Task: estimate the r²SCAN+rVV10 result for Sr3Ca3TiS8 [R-3m].
Answer: vibrational Helmholtz free energy at 50 K 35 meV atom⁻¹, vibrational Helmholtz free energy at 100 K 33 meV atom⁻¹, vibrational Helmholtz free energy at 200 K 17 meV atom⁻¹, vibrational Helmholtz free energy at 298 K -9 meV atom⁻¹, vibrational Helmholtz free energy at 600 K -131 meV atom⁻¹ and vibrational Helmholtz free energy at 1000 K -352 meV atom⁻¹

Task: estimate the r²SCAN result for cubic In2NOSc6 [Fm-3m].
Answer: imaginary dielectric function ε2 (interband only) at 3 eV 12 and imaginary dielectric function ε2 (interband only) at 5 eV 7.1

Task: estimate the r²SCAN result for cubic Co3Fe [Pm-3m].
Answer: cell volume per atom 11.1 A^3/atom

Task: estimate the r²SCAN result for monoclinic FNbO3Zn [C2/m] (at 300 K).
Answer: upper cut-off frequency enclosing 50% of the integrated spectral thermal conductivity κ(ω) 62 1/cm and upper cut-off frequency enclosing 90% of the integrated spectral thermal conductivity κ(ω) 277 1/cm

Task: estimate the G0W0@HSE06 with spin-orbit coupling result for orthorhombic Ca2N2Sn [Cmce].
Answer: signed inversion gap at the G0W0 level (negative when bands are inverted) 0.24 eV, G0W0 class margin 0.24 eV and persistent inversion energy in the single-shot GW approximation 0.24 eV

Q: What does r²SCAN give for Sr4HfN4 [P-1]?
A: The hydrostatic pressure coefficient of the energy gap is 29.6 meV/GPa, the calculated slope of Eg versus the natural logarithm of volume is -2.22 eV, the calculated direct band gap deformation potential ∂Eg,dir/∂ln V is -3.03 eV and the bulk modulus is 75.1 GPa.

Q: What does r²SCAN give for monoclinic sodium azide?
A: The max. polar LO freq. is 2272 1/cm.

Q: What does GGA-PBEsol give for PdCu2Al [P4/mmm]?
A: The ΔHf is -0.42 eV atom⁻¹.

Q: What does r²SCAN+U and HSE06 give for CaMn2O4 [Pbcm]?
A: The band center of the strongest IR absorption is 551 1/cm, the integrated intensity of the strongest infrared absorption band is 1242 km/mol, the IR intensity summed over all modes is 5733 km/mol and the max. polar LO freq. is 774 1/cm.

As measured, Pb6MoO6(BO3)2 (phase not stated) has a density of 7.546 g/cm³ (X-ray density, X-ray structure determination).
Q: What does r²SCAN+rVV10 give for Pb6MoO6(BO3)2 [Cmcm]?
A: The energy above the ground-state hull is 0.0 meV atom⁻¹, the cohesive energy (E_coh) is 5.24 eV atom⁻¹, the crystallographic density Dx is 7.63 g cm⁻³ and the formation energy per atom including spin-orbit coupling is -1.759 eV atom⁻¹.

Q: What does r²SCAN+SOC give for conduction-band electrons in chalcopyrite-ordered AsGa2Sb (remark: The undoped crystal's own electrons and holes change the coefficient by 10 μV/K or more up to 10¹⁸ per cm³ at 900 K, and the second set's often at heavier doping and lower temperature too. Those values hang on the gap, and on giving electrons and holes the same relaxation time. r2SCAN usually makes a gap too narrow. HSE06 gives these bands a gap of 0.97 eV)?
A: The highest power factor normalised by the relaxation time at 300 K with a Seebeck coefficient of magnitude no less than 100 microvolts per K is 11 ×10¹⁰ W/(m K² s).

Q: What does r²SCAN give for Gd5Mg3 [P4/mmm]?
A: The cell volume per atom is 29.9 A^3/atom.

Q: What does r²SCAN give for CeAuSn [P63mc]?
A: The size of the spin moment per cerium atom with spin-orbit interaction included is 1.02 Bohr magnetons.

Q: What does r²SCAN+rVV10 give for orthorhombic Bi2O2S(110)/cubic GaAs(100)?
A: The ideal work of separation is 0.622 J/m² and the shortest nearest-neighbor distance across the interface is 1.87 Å.

Q: What does GGA-PBEsol give for monoclinic CdSe3TeZn3 [Cm]?
A: The electron effective mass is 0.07 mₑ.

Task: estimate the r²SCAN+rVV10 result for C10H18Cu3N4O16P4 [P-1].
Answer: intralayer hole effective mass 7.1 mₑ, hole DOS mass mdh 5.5 mₑ, effective density of states at the valence band edge at 300 K 3.2e+20 per cm³, valence-band separation Ev1 − Ev2 within the VBM spin channel 0.01 eV and splitting between the highest spin-up and highest spin-down valence states 0.09 eV

Task: estimate the r²SCAN result for BaZn(CO3)2 [R-3].
Answer: absolute value of the nuclear quadrupole coupling constant of zinc 1.39 MHz, frequency of the uppermost Zn NQR line 0.417 MHz, main component Vzz of the EFG tensor at C 2.97 ×10²¹ V/m², η of the EFG at C 0.00, main component Vzz of the EFG tensor at O -12.8 ×10²¹ V/m² and η of the EFG at O 0.96

Task: estimate the r²SCAN result for monoclinic Mg3S2Se [Cc].
Answer: refractive index for light polarized at θ = 89° from z and φ = 0° from x 1.982, refractive index nb (E ∥ b) 1.983 and refractive index for light polarized at θ = 1° from z and φ = 180° from x 1.984

Q: What does r²SCAN+rVV10 shifted to the HSE06 gap give for OsSe2 [C2/m]?
A: The calculated onset–gap separation (E_onset − E_gap) is 0.17 eV, the optical absorption edge at 10 μm⁻¹ (direct transitions only) is 1.72 eV, the direct-transition absorption coefficient α(589 nm) is 26 per μm and the ideal solar cell efficiency for a 0.5 μm thick absorber with direct absorption only is 27.2 %.

Q: What does r²SCAN+rVV10 give for Ca3LaTe4 [Cmmm]?
A: The lanthanum 5d occupation number per atom is 2.2, the lanthanum 4f occupation number per atom is 0.2, the occupied La 4f band centre relative to EF is -2.85 eV, the tellurium 5s occupation number per atom is 1.8, the occupied Te 5s band centre relative to EF is -12.25 eV and the tellurium 5p occupation number per atom is 5.1.

Q: What does r²SCAN give for monoclinic CdPb5Se8Sn2 [Cm]?
A: The ΔHf is -0.60 eV atom⁻¹.

Task: estimate the r²SCAN result for tetragonal NbPd2 [I4/mmm].
Answer: min. optical phonon freq. at Γ (imag. as negative) 140.5 1/cm

Task: estimate the r²SCAN result for tetragonal AuGa5Mg [P4/mmm].
Answer: volume-normalised absorption cross-section of a small spherical particle in water over 400–700 nm 7.1 μm²/μm³ and volume-normalised absorption cross-section of a small spherical particle in water over 700–1350 nm 1.9 μm²/μm³

Q: What does r²SCAN+rVV10 give for cubic CoSi(110)/tetragonal Mo2B(101)?
A: The ideal work of separation is 4.38 J/m², the shortest nearest-neighbor distance across the interface is 2.09 Å and the contact potential difference (CPD) is 0.98 eV.

Task: estimate the r²SCAN+U shifted to the HSE06 gap result for triclinic BaO8TaV2 [P1].
Answer: calculated onset–gap separation (E_onset − E_gap) 0.15 eV, optical absorption edge at 10 μm⁻¹ (direct transitions only) 2.30 eV, direct-transition absorption coefficient α(589 nm) 3.5 per μm and ideal solar cell efficiency for a 0.5 μm thick absorber with direct absorption only 19.8 %

Q: What does r²SCAN give for a selenium–tungsten divacancy (VSe–VW) in 2H-tungsten diselenide (remark: a lower state of v_Se–v_W(-1) may be missing; the host may rearrange around v_Se–v_W(-2))?
A: The (2-/-) charge transition level above the VBM is 0.97 eV.

Q: What does r²SCAN+rVV10 give for triclinic C6H12N2O4Pd [P-1]?
A: The hydrostatic pressure coefficient of the energy gap is -43.5 meV/GPa, the calculated slope of Eg versus the natural logarithm of volume is 0.74 eV, the calculated direct band gap deformation potential ∂Eg,dir/∂ln V is 0.70 eV and the bulk modulus is 17.1 GPa.

Q: What does HSE06+SOC give for conduction-band electrons in monoclinic BrH2O6RbSe2Zn [P2/c]?
A: The thermoelectric power (TEP) at 300 K with doping of 1e+18 per cubic centimetre is -509 μV/K, the thermoelectric power (TEP) at 300 K with doping of 1e+19 per cubic centimetre is -314 μV/K, the thermoelectric power (TEP) at 300 K with doping of 1e+20 per cubic centimetre is -137 μV/K and the thermoelectric power (TEP) at 300 K with doping of 1e+21 per cubic centimetre is -52 μV/K.

Q: What does r²SCAN give for tetragonal In2Pd5Y [I4/mmm]?
A: The L* is 75, the CIELAB red-green coordinate a* is 5, the CIELAB b* is -5 and the C* (CIELAB color) is 7.

Q: What does r²SCAN give for K3Tl3ZrO8 [R-3m]?
A: The conduction-band density-of-states effective mass is 0.37 mₑ, the Nc at 300 K is 5.7e+18 per cm³, the energy distance from the lowest conduction band to the next is 1.81 eV, the effective mass of holes is 2.1 mₑ, the hole DOS mass mdh is 2.2 mₑ and the effective density of states at the valence band edge at 300 K is 8.3e+19 per cm³.

Q: What does r²SCAN give for Bi2Si2O7 [C2/m]?
A: The mean Bader effective charge QB of Bi is 2.08 e, the mean Bader effective charge QB of Si is 3.32 e and the mean Bader effective charge QB of O is -1.54 e.

Task: estimate the TM result for orthorhombic MgSe4TeZn4 [Imm2].
Answer: calculated smallest valence-to-conduction band gap at the same k-point 1.406 eV